[DFT-r2SCAN] UCoGa₅ [No. 123]: formation energy from the elements = -0.38 eV atom⁻¹
[DFT-r2SCAN] Sr₂Au₃In₄Ga [No. 115]: EFG V_zz (Sr) = 2.38 ×10²¹ V/m², electric field gradient asymmetry η at the strontium nucleus = 0.41, Sr quadrupolar coupling magnitude = 17.6 MHz, highest nuclear quadrupole resonance frequency of strontium = 2.89 MHz, EFG V_zz (Ga) = -5.56 ×10²¹ V/m², electric field gradient asymmetry η at the gallium nucleus = 0.00
[HSE06 + spin-orbit coupling] CaZnGe [No. 194]: S (undoped, 300 K) = -33 μV K⁻¹, S (undoped, 600 K) = -33 μV K⁻¹, S (undoped, 900 K) = -29 μV K⁻¹
[DFT-r2SCAN] WMo3 [Fm-3m]: cell volume per atom = 15.7 Å³ per atom
[DFT-r2SCAN] LiYTe₂ [No. 164]: formation energy from the elements = -1.56 eV atom⁻¹
[HSE06+BSE] SrH2S2 [P-3m1]: binding energy E_b of the lowest-energy direct exciton = 1.168 eV, BSE refractive index at 589 nm = 2.037
[DFT-r2SCAN] Y₅Sn₁₁ [No. 71]: calculated E_g^SOC = 0.00 eV
[DFT-r2SCAN] MgGaSn₂ [No. 123]: Ga quadrupolar coupling magnitude = 4.62 MHz, highest nuclear quadrupole resonance frequency of gallium = 2.31 MHz, EFG V_zz (Sn) = -6.27 ×10²¹ V/m², electric field gradient asymmetry η at the tin nucleus = 0.00
[DFT-PBEsol] Pb4S2SeTe [C2/m], (100) surface, 7.0 Å film: calculated band gap E_g = 0.36 eV
[DFT-r2SCAN] Cs₅Tl₉ [No. 189]: average Cs Bader charge = 0.66 e, average Tl Bader charge = -0.37 e
[r2SCAN + spin-orbit coupling] Al₄SbAs₃ [No. 215], valence-band holes (remark: The undoped crystal's own electrons and holes change the coefficient by 10 μV/K or more up to 10¹⁸ per cm³ at 900 K, and the second set's often at heavier doping and lower temperature too. Those values hang on the gap, and on giving electrons and holes the same relaxation time. r2SCAN usually makes a gap too narrow. HSE06 gives these bands a gap of 1.21 eV): largest ratio of power factor to scattering time at 300 K with a thermopower of at least 100 μV/K in magnitude = 7.0 ×10¹⁰ W/(m K² s), largest ratio of power factor to scattering time at 600 K with a thermopower of at least 100 μV/K in magnitude = 29 ×10¹⁰ W/(m K² s)
[r2SCAN+U] hexavanadium tridecaoxide [No. 12]: elastic constant C46 = -0.3 GPa
[DFT-HSE06] glassy Hf₃₃.₃₃O₆₆.₆₇ (at.%), oxygen-site vacancy, site mean, ε_F = ε_VBM, chemical potential taken from the total energy of the O₂ molecule (remark: this method failed its lab check; a learned potential made the glass): defect formation energy E_f in the +2 charge state = -2.81 eV, defect formation energy E_f in the +1 charge state = 1.65 eV, defect formation energy E_f in the 0 charge state = 5.84 eV, defect formation energy E_f in the -1 charge state = 10.80 eV, defect formation energy E_f in the -2 charge state = 15.64 eV
[DFT-r2SCAN] Ba2SrCaAu [P4/mmm]: ε_2^inter(0.5 eV) = 52, ε_2^inter(0.75 eV) = 36, ε_2^inter(1 eV) = 30, ε_2^inter(1.25 eV) = 22, ε_2^inter(1.5 eV) = 15, ε_2^inter(2 eV) = 4.1
[r2SCAN + spin-orbit coupling] Co₂Ni₄Cu [No. 166]: net spin magnetization = 1.02 T
[r2SCAN+U] Fr₂WF₆ [No. 139]: ab-plane effective electron mass = 14 m₀
[DFT-r2SCAN] SrAcCuO4 [Cmcm]: largest sphere-integrated spin magnetisation = 0.75 μ_B
[QSGW] RbScSe₂ [No. 164], fixed KScSe₂ cell: calculated band gap E_g = 3.27 eV
[DFT-r2SCAN] La₂Ir₂Zn [No. 15], 193Ir nuclear gamma resonance (NGR) spectrum: isomeric shift of iridium referred to Ir metal = 1.65 mm/s
[DFT-r2SCAN] Mg₃HfRh₄ [No. 123]: formation energy from the elements = -0.74 eV atom⁻¹
[r2SCAN + spin-orbit coupling] hexagonal antiperovskite Ba₃SbN (remark: The undoped crystal's own electrons and holes change the coefficient by 10 μV/K or more up to 10¹⁸ per cm³ at 900 K, and the second set's often at heavier doping and lower temperature too. Those values hang on the gap, and on giving electrons and holes the same relaxation time. r2SCAN usually makes a gap too narrow. HSE06 gives these bands a gap of 1.30 eV): intrinsic a-axis conductivity normalised by the relaxation time τ at 600 K = 0.00024 ×10¹⁸ per Ω m s, intrinsic a-axis conductivity normalised by the relaxation time τ at 900 K = 0.012 ×10¹⁸ per Ω m s, intrinsic electrical conductivity in the c direction divided by the relaxation time at 600 K = 0.00022 ×10¹⁸ per Ω m s, intrinsic electrical conductivity in the c direction divided by the relaxation time at 900 K = 0.0093 ×10¹⁸ per Ω m s
[DFT-r2SCAN] ilmenite cadmium metastannate [No. 148]: phonon free energy at 50 K = 61 meV atom⁻¹, phonon free energy at 100 K = 59 meV atom⁻¹, phonon free energy at 200 K = 48 meV atom⁻¹, phonon free energy at 298 K = 30 meV atom⁻¹, phonon free energy at 600 K = -64 meV atom⁻¹, phonon free energy at 1000 K = -244 meV atom⁻¹
[r2SCAN+rVV10] MnVTe₄ [No. 10]: elastic constant C46 = -6.4 GPa
[DFT (LDA)] TaIr₈ [No. 139]: density of electronic states g(E) within roughly 0.2 eV on either side of the Fermi level = 0.881 states/eV per atom